First-principles data

Zr6MnFe (space group Amm2) by DFT-r2SCAN -> resistivity times mean free path along worst axis 26.7 ×10⁻¹⁶ Ω m², spin polarisation of current -10 %
La2Y2Ru (space group C2/m) by DFT-r2SCAN -> resistivity times mean free path along worst axis 40.6 ×10⁻¹⁶ Ω m², spin polarisation of current -11 %
La2Pd5Si2 (space group P4/mmm) by DFT-r2SCAN -> resistivity times mean free path along worst axis 21.7 ×10⁻¹⁶ Ω m²
SrPd3Si (space group P4/nmm) by DFT-r2SCAN -> resistivity times mean free path along worst axis 26.3 ×10⁻¹⁶ Ω m²